Computed values

Compound & Symmetry & System & Theory & Remark & Result \\
\hline
ordered Mg$_{0.75}$Cd$_{0.25}$S & P$\bar{4}$3m, no. 215 & W$_\text{Mg}$ defect & r2SCAN, against HSE06's band edges & - & defect's donor level, below the conduction-band bottom 0.48 eV; defect's acceptor level, above the valence-band top 3.29 eV; defect's deepest level, from the nearer band edge 1.71 eV \\
barium tetragermanate-type BaSi$_{4}$O$_{9}$ & P321, no. 150 & Ge$_\text{i}$ defect & r2SCAN, against HSE06's band edges & - & defect's donor level, below the conduction-band bottom 1.98 eV; defect's deepest level, from the nearer band edge 2.88 eV \\
Li$_{2}$Be$_{2}$O$_{3}$ & P4$_{3}$2$_{1}$2, no. 96 & V$_\text{O}$ defect & r2SCAN, against HSE06's band edges & - & defect's donor level, below the conduction-band bottom 3.45 eV; defect's deepest level, from the nearer band edge 3.76 eV \\
rock-salt barium oxide & Fm$\bar{3}$m, no. 225 & Li$_\text{i}$ defect & a hydrogen-like model (on r2SCAN's band mass) & a hydrogen-like estimate & defect's donor level, below the conduction-band bottom 0.00 eV; defect's deepest level, from the nearer band edge 0.00 eV \\
ordered Cd$_{0.75}$Zn$_{0.25}$Te & I$\bar{4}$2m, no. 121 & H$_\text{i}$ defect & r2SCAN+rVV10, against HSE06's band edges & - & defect's donor level, below the conduction-band bottom 0.68 eV; defect's acceptor level, above the valence-band top 1.03 eV; defect's deepest level, from the nearer band edge 0.68 eV; formation energy of interstitial H⁺ at the valence-band top 1.09 eV \\
Lu2Si2O7 & Fd-3m & interstitial Cu & r2SCAN, against HSE06's band edges & - & defect's donor level, below the conduction-band bottom 1.25 eV; defect's acceptor level, above the valence-band top 5.76 eV; defect's deepest level, from the nearer band edge 1.68 eV \\
Cd$_{2}$SnSiP$_{4}$ & I$\bar{4}$, no. 82 & Ni$_\text{Sn}$ defect & r2SCAN, against HSE06's band edges & - & defect's donor level, below the conduction-band bottom 1.66 eV; defect's acceptor level, above the valence-band top 0.55 eV; defect's deepest level, from the nearer band edge 0.68 eV \\
zirconia & Pca2$_{1}$, no. 29 & O$_\text{i}$ defect & r2SCAN, against HSE06's band edges & - & defect's donor level, below the conduction-band bottom 4.63 eV; defect's acceptor level, above the valence-band top 2.16 eV; defect's deepest level, from the nearer band edge 2.16 eV \\
Ag$_{2}$Ga$_{2}$SeS$_{3}$ & C2, no. 5 & Cr$_\text{Ga}$ defect & r2SCAN, against HSE06's band edges & - & defect's donor level, below the conduction-band bottom 1.34 eV; defect's acceptor level, above the valence-band top 1.57 eV; defect's deepest level, from the nearer band edge 0.69 eV; peak of the defect's emission 1.01 eV; defect's classical barrier to capture 0.77 eV \\
Bi$_{2}$MoO$_{6}$ & Aea2, no. 41 & Ag$_\text{i}$ defect & r2SCAN, against HSE06's band edges & - & defect's donor level, below the conduction-band bottom 0.15 eV; defect's deepest level, from the nearer band edge 0.80 eV \\
Si$_{2}$BP & I$\bar{4}$2d, no. 122 & H$_\text{i}$ defect & r2SCAN, against HSE06's band edges & - & defect's donor level, below the conduction-band bottom 0.17 eV; defect's acceptor level, above the valence-band top 0.78 eV; defect's deepest level, from the nearer band edge 0.17 eV; formation energy of interstitial H⁺ at the valence-band top 1.29 eV \\
Bi$_{2}$OSe$_{2}$ & P4/nmm, no. 129 & Zn$_\text{Bi}$ defect & r2SCAN+rVV10, against HSE06's band edges & - & defect's donor level, below the conduction-band bottom 0.98 eV; defect's acceptor level, above the valence-band top 0.12 eV; defect's deepest level, from the nearer band edge 0.12 eV \\
K$_{2}$PtAs$_{2}$ & Cmcm, no. 63 & H$_\text{i}$ defect & r2SCAN, against HSE06's band edges & - & defect's donor level, below the conduction-band bottom 0.49 eV; defect's deepest level, from the nearer band edge 0.49 eV; defect's acceptor level, above the valence-band top 0.49 eV; formation energy of interstitial H⁺ at the valence-band top 0.72 eV \\
Ag2CdSiSe2S2 & C2 & P on S's site & r2SCAN, against HSE06's band edges & - & defect's donor level, below the conduction-band bottom 1.53 eV; defect's deepest level, from the nearer band edge 0.68 eV; dopant acceptor level above the valence-band top 1.04 eV \\